Calculated properties

Formula	Symmetry	Theory	Result
Ba4PtO6	R-3c	r2SCAN meta-GGA	vibrational entropy (50 K) 35 J/(mol K); vibrational entropy (100 K) 103 J/(mol K); vibrational entropy (200 K) 220 J/(mol K); vibrational entropy (298 K) 309 J/(mol K); vibrational entropy (600 K) 486 J/(mol K); vibrational entropy (1000 K) 624 J/(mol K)
SrCa3IrO6	C2	r2SCAN meta-GGA	vibrational entropy (50 K) 13 J/(mol K); vibrational entropy (100 K) 57 J/(mol K); vibrational entropy (200 K) 158 J/(mol K); vibrational entropy (298 K) 241 J/(mol K); vibrational entropy (600 K) 414 J/(mol K); vibrational entropy (1000 K) 550 J/(mol K)
TiCoFe4	F-43m	PBEsol+DMFT	electronic heat capacity coefficient γ 170.10 mJ/(mol K²)
MgCd3O4	Cmmm	r2SCAN meta-GGA	isochoric heat capacity (50 K) 33.6 J/(mol K); isochoric heat capacity (100 K) 87.2 J/(mol K); isochoric heat capacity (200 K) 148.8 J/(mol K); isochoric heat capacity (298 K) 172.8 J/(mol K); isochoric heat capacity (600 K) 192.0 J/(mol K); isochoric heat capacity (1000 K) 196.8 J/(mol K)
Mg14AlSi	P-6m2	r2SCAN meta-GGA	energy above hull 76 meV/atom; cohesive energy 1.98 eV/atom; states at Fermi level 0.40 per eV per atom; unenhanced Sommerfeld coefficient 15.2 mJ/(mol K²); density 1.93 g/cm³
Mg14NiZn	P-6m2	r2SCAN meta-GGA	energy above hull 74 meV/atom; cohesive energy 1.85 eV/atom; states at Fermi level 0.33 per eV per atom; unenhanced Sommerfeld coefficient 12.6 mJ/(mol K²); density 2.35 g/cm³
Mg2PdAu	Fm-3m	r2SCAN meta-GGA	energy above hull 0.0 meV/atom; cohesive energy 3.40 eV/atom; states at Fermi level 0.30 per eV per atom; unenhanced Sommerfeld coefficient 2.84 mJ/(mol K²); density 8.84 g/cm³; formation energy with spin-orbit coupling -0.673 eV/atom
Mg4PtRh	Cmmm	PBEsol+DMFT	electronic heat capacity coefficient γ 4.194 mJ/(mol K²)